Calculated properties

Calculations on ZnAuPd2 (space group No. 139) with DFT-r2SCAN yield a calculated bandgap energy of 0.00 eV.

Calculations on CoRh2Zn (space group P4/mmm) with DFT-r2SCAN yield a volume of 13.2 Å³/atom.